crystal	space group	case	observed	functional	remark	result
In₂Sb₂Se₃Te₃	No. 12	ultrathin sheet, 2 layers thick	-	rVV10	doubtful: the cells may differ in a second way, such as a distortion that only some of them made, so their differences needn't come from the stated change	cleavage energy 0.34 J/m²
D019 La₃Al (303̄1)	-	-	-	r²SCAN	-	work function 2.92 eV
KCN	No. 9	-	-	r²SCAN	-	elastic constant (C11) 23.1 GPa; elastic constant (C12) 11.0 GPa; elastic constant (C13) 10.3 GPa; elastic constant (C22) 23.8 GPa; elastic constant (C23) 20.8 GPa; elastic constant (C33) 21.4 GPa
Na4Al3Si3O12Cl	P-43n	-	refractive index 1.485 (sodalite, at 589 nm)	r²SCAN	-	largest Pockels coefficient 0.13 pm/V; largest n3r 0.41 pm/V; largest n3r over the permittivity along the field 0.09 pm/V; refractive index 1.485
Tl₃CeCl₇	No. 8	-	-	r2SCAN with spin–orbit coupling	-	valence spin splitting 0.00 meV; conduction spin splitting 8 meV
Sb₄TeSe₃Cl₄	No. 156	-	-	rVV10	-	elastic constant C33 31.07 GPa; elastic constant C44 12.80 GPa; Poisson's ratio (Hill average) 0.282
BaMg₂Al	No. 63	-	-	r²SCAN	-	states at the Fermi level 0.60 per eV per atom
Cu₂SbTe₂	No. 194	-	-	r2SCAN+rVV10	-	electrons per atom (filled shells, Cu 3d) 9.7; band centre from the Fermi level (filled shells, Cu 3d) -3.49 eV; electrons per atom (filled shells, Sb 5s) 1.9; band centre from the Fermi level (filled shells, Sb 5s) -9.34 eV; electrons per atom (filled shells, Sb 5p) 3.2; band centre from the Fermi level (filled shells, Sb 5p) -4.10 eV